First-principles data

| Formula | Space group | Method | Result |
|---|---|---|---|
| Ba2Mn3As4 | Imm2 | r²SCAN | unit cell volume (36 atoms) 878.4 Å³ |
| RbK2LiH4 | Cmcm | r²SCAN | unit cell volume (32 atoms) 660.2 Å³ |
| AuCa2Pt | P4/mmm | r²SCAN | unit-cell volume 88.84 Å³; number of formula units Z 1 |
| full-Heusler Fe2GaV | - | PET-MAD-S 1.6 (machine-learned potential) | conventional cell volume (16 atoms) 181.9 Å³ |
| CdO6Sn2Zn | R3 | PW91+U | unit-cell volume (hexagonal axes) 373.1 Å³; number of formula units Z 3 |
| CMo | Cmcm | PBEsol | unit-cell volume (Z = 4) 86.52 Å³; volume per atom 10.82 Å³ |
| W | - | revPBE | unit-cell volume (2 atoms) 32.77 Å³ |
| Pb2Cd2SSe3 | R3m | SevenNet-l3i5 (machine-learned potential) | unit cell volume (hexagonal axes) 622.9 Å³; number of formula units Z 3 |
| K2O10S3 | C2 | PBE | cell volume V 590.4 Å³; number of formula units Z 2 |
| YPdRhGe2 | I-4m2 | HSE06 | unit cell volume 176.3 Å³; number of atoms in the cell 10; volume per atom 17.63 Å³ |
| rock-salt ZrS | Fm-3m | PET-OMat-S (machine-learned potential) | unit cell volume 142.8 Å³; number of atoms in the cell 8 |
| CaCdSn2O6 | R3 | PBE | unit cell volume (hexagonal axes) 409.3 Å³; number of formula units Z 3 |
| Na2NiP | P63/mmc | r²SCAN | volume of the unit cell 190.1 Å³; number of atoms in the cell 8 |
| L12 GeNi3 | - | SevenNet-0 (machine-learned potential) | volume of the unit cell (Z = 1) 45.34 Å³; volume per atom 11.33 Å³ |
| Ba2N8SrU3 | R3m | r²SCAN | cell volume (hexagonal axes, Z = 3) 804.3 Å³ |
| CsMgPO4 | Pnma | r²SCAN | cell volume (Z = 4) 479.9 Å³ |
| TlIn | P4/mmm | PBE | unit cell volume (Z = 1) 57.90 Å³ |
| NbMoC | P4/nmm | MACE-MPA-0 (machine-learned potential) | volume of the unit cell (6 atoms) 78.90 Å³ |
| WSnO4 | Pnna | PBEsol | conventional cell volume (Z = 4) 326.6 Å³ |
| Br4FeKLi | I-4 | r2SCAN+U+rVV10 | unit-cell volume 445.9 Å³; number of atoms in the cell 14 |
| B4Ga3GdO12 | R32 | PBE+U | unit cell volume (hexagonal axes) 601.8 Å³; number of formula units Z 3 |
| GeP4VZn2 | I-4 | PBEsol | unit cell volume (16 atoms) 314.8 Å³ |
| Cd3Mg2S4Se | R3m | PET-OMat-S (machine-learned potential) | unit cell volume (hexagonal axes) 769.5 Å³; number of formula units Z 3; volume per atom 25.65 Å³ |
| As2CsCuNi12Zn9 | P4/mmm | PBEsol | unit cell volume 333.2 Å³; number of atoms in the cell 25 |